Computed values

compound & symmetry & system & theory & remark & result \\
\hline
Ba$_2$MnSnSe$_5$ & No. 36 & - & r²SCAN+rVV10 & - & calculated band gap 0.00 eV \\
AlB$_4$N$_5$ & No. 119 & (001) plane strained biaxially by -1.5% & HSE06+BSE & - & binding energy of the first direct exciton 0.381 eV; refractive index at λ = 589 nm from the Bethe–Salpeter equation 2.144 \\
amorphous Ta2O5 & - & electrons trapped by the film itself, mean over sites & HSE & this method failed its lab check; a learned potential made the glass & effective correlation energy U for charge state -1 0.11 eV \\
Sr$_3$CrSb$_2$O$_9$ & No. 164 & - & r²SCAN+U & - & average Bader volume of Sr 16.4 Å^3; average Bader volume of Cr 7.8 Å^3; average Bader volume of Sb 9.3 Å^3; average Bader volume of O 13.2 Å^3 \\
V$_2$Ni$_3$(110) surface & No. 63 & 8.3 Å thick layer & r²SCAN & - & mean nearest-neighbor separation 2.364 Å; height difference between the highest and lowest nuclei in the film 7.255 Å; shortest nearest-neighbor distance 2.316 Å \\
Cu$_2$GeS$_2$Se & No. 44 & Zn on the Cu site (Zn$_{\mathrm{Cu}}$), substitution level 1/10 & MACE-MPA-0 (machine-learned potential) & - & substitution energy -0.54 eV \\
SrMo3O6(PO4)2 & P21/m & - & r²SCAN+U & - & 46 component of the elastic stiffness tensor in Voigt notation -10.0 GPa \\
RaAu$_2$F$_{12}$ & No. 115 & - & r²SCAN+rVV10 shifted to the HSE06 gap & - & zero-frequency electronic refractive index 1.68; high-frequency dielectric constant 2.84; RI at 589 nm 1.72; optical anisotropy Δn in the long-wavelength limit 0.003; birefringence at 589 nm 0.008; V$_d$ 24 \\
TeSeO$_4$ & No. 59 & - & r²SCAN+rVV10 & - & electron effective mass along [001] 0.56 mₑ; electron effective mass along b 1.2 mₑ; m$_e$*[100] 4.0 mₑ \\
Na$_2$YbCdSb$_2$ & No. 26 & - & r²SCAN+SOC & The undoped crystal's own electrons and holes change the coefficient by 10 μV/K or more up to 10²¹ per cm³ at 300 K, up to 10²¹ at 600 K and up to 10²¹ at 900 K, and the second set's often at heavier doping and lower temperature too. Those values, of which some even have their sign reversed, hang on the overlap, and on giving electrons and holes the same relaxation time. r2SCAN can close a real gap. HSE06 gives these bands a gap of 0.68 eV; The holes are so heavy that they may hop rather than move in bands, which the calculation assumes & S (undoped, τ ∝ 1/DOS, 300 K) -102 uV/K; S (undoped, τ ∝ 1/DOS, 600 K) -80 uV/K; S (undoped, τ ∝ 1/DOS, 900 K) -65 uV/K \\
LiBa3N & P63/mmc & (10-10) surface, ending in Li over Ba & r²SCAN+rVV10 & - & workfunction 2.77 eV \\
Mg$_3$Ta$_6$O$_{11}$ & No. 164 & - & r²SCAN & without LO-TO splitting & highest phonon wavenumber at q = 0 (without LO–TO splitting) 699 cm-1 \\
AlCmO$_3$ & No. 167 & temperature: 600 K & r²SCAN & - & frequency at 50% cumulative lattice thermal conductivity 224 cm-1; frequency at 90% cumulative lattice thermal conductivity 557 cm-1 \\
La$_5$O$_2$NS$_4$ & No. 12 & - & r²SCAN & - & Fröhlich α (electrons) 2.53; electron polaron stabilization energy 115 meV; averaged LO-phonon energy E$_{LO}$ 44 meV \\
Ca$_3$Zn$_4$Ga$_2$ & No. 12 & - & r²SCAN & - & mean net atomic charge of Ca from Bader analysis 1.34 e; mean net atomic charge of Zn from Bader analysis -0.60 e; mean net atomic charge of Ga from Bader analysis -0.80 e \\
YMg16Al12 & I-43m & - & r²SCAN & - & optical absorption per unit volume of a small spherical particle in water between 400 and 700 nm 6.5 μm²/μm³; optical absorption per unit volume of a small spherical particle in water between 700 and 1350 nm 2.0 μm²/μm³ \\
La$_2$AgAu$_3$Sn$_4$ & No. 115 & - & r²SCAN & - & real part of the dielectric function at 633 nm -0.10; absorptive part ε$_2$ of the complex permittivity for 633 nm light 21 \\
Sr$_2$CuZnGa$_2$ & No. 72 & - & r²SCAN & - & modulus of rigidity 24.9 GPa; elastic modulus 62.1 GPa; Poisson ratio 0.25; mass density 5.15 g/cm³; incompressibility K 40.3 GPa; universal anisotropy index A^U 0.57 \\
Ni$_5$PdPt$_6$ & No. 71 & - & r²SCAN & - & average Bader volume of Ni 9.9 Å^3; average Bader volume of Pd 13.8 Å^3; average Bader volume of Pt 16.4 Å^3 \\
NbWS3Se & P1 & - & r²SCAN-L & - & density of electronic states g(E) within roughly 0.4 eV on either side of the Fermi level 0.446 states/eV per atom \\
NbCo$_4$Ag & No. 216 & - & GGA-PBEsol & - & magnetic moment 0.51 Bohr magnetons per atom \\
La$_3$Pt$_2$Cu$_2$Si$_4$ & No. 71 & - & r²SCAN & - & ρλ product along the least favorable axis 25.3 ×10⁻¹⁶ Ω m² \\
half-Heusler HfPtPb & F-43m & - & GGA-PBEsol & - & average electron effective mass 0.71 mₑ \\
Tl$_2$MnCl$_4$ & No. 11 & - & r²SCAN+rVV10 & - & volume 28.5 Å³/atom \\